Compound, Space group, Case, Functional, "Thermoelectric power of the undoped compound at 900 K, with relaxation time inversely proportional to the density of states [uV/K]"
BiS4Tl, Pcca, "temperature: 900, bands: hse06", "Boltzmann transport with scattering in proportion to the density of states (r²SCAN's bands fitted to HSE06's, with spin-orbit coupling)", 274